Computed values

Crystal; Symmetry; Method; Bulk modulus [GPa]
GaCoTi2; P4/mmm, no. 123; r2SCAN; 144
Ti15RhS32; R3m, no. 160; r2SCAN; 53
Nb3La2Si4; P21/c, no. 14; r2SCAN; 124
Ga2KCsS4; I422, no. 97; PBEsol; 28